Calculated properties

| formula | symmetry | method | result |
|---|---|---|---|
| Ag2Mg5Y | Immm | r²SCAN | unit cell volume 352.2 Å³; number of formula units Z 2 |
| titanium(III) oxide | R-3c | LDA | unit cell volume (hexagonal axes, Z = 6) 298.1 Å³; volume per atom 9.935 Å³ |
| beryllium diphosphide | P21/c | r²SCAN | unit cell volume 390.2 Å³; number of formula units Z 8; volume per atom 16.26 Å³ |
| OsNi4 | Immm | GGA-PBEsol | unit cell volume 111.3 Å³; number of formula units Z 2; volume per atom 11.13 Å³ |
| YBaIO6 | P312 | r²SCAN | unit cell volume 151.7 Å³; number of atoms in the cell 9 |
| InAl2Ca2 | Immm | PET-MAD-S 1.6 (machine-learned potential) | unit cell volume 259.7 Å³; number of formula units Z 2 |
| TiAl2SrO6 | R32 | rigid-ion Morse (force field) | unit cell volume (hexagonal axes) 317.0 Å³; number of atoms in the cell 30 |
| Hf2CN | P4/mmm | GGA-PBE | unit cell volume 48.38 Å³; number of atoms in the cell 4 |